According to r2SCAN meta-GGA, beta-BiTaO4 has a second-order elastic constant C11 of 205 GPa, a second-order elastic constant C12 of 52.7 GPa, a second-order elastic constant C13 of 75.6 GPa, a second-order elastic constant C22 of 176 GPa, a second-order elastic constant C23 of 59.0 GPa and a second-order elastic constant C33 of 171 GPa.

At the r2SCAN+rVV10 level, Ti4GaC2 in P6_3/mmc, hexagonal shows a shear modulus G of 93 GPa and an E of 232 GPa.

According to r2SCAN meta-GGA, HfTiC in C2/m has a real relative permittivity (n² − k²) at 633 nm of -0.32 and an optical dielectric constant (imaginary part, 633 nm) of 15.

At the r2SCAN meta-GGA level, SrHf15O31 in P1, triclinic shows an electron effective mass along a of 1.6 m₀, a me* at 2° from the (010) plane normal of 6.3 m₀ and an effective electron mass in the c direction of 26 m₀.